Formula; Space group; Method; Remark; Result
Co2As2O5; P-1; r2SCAN+U; -; electron m* (∥ a) 10 m0
F-43m CdS(110) grown on P-4m2 AlInAs2(100) [zincblende (110)], fit 3; -; r2SCAN+rVV10 with HSE06 band edges; this method missed its lab check; "valence band offset Ev(CdS) − Ev(AlInAs2) -1.24 eV; conduction band offset Ec(CdS) − Ec(AlInAs2) -0.53 eV"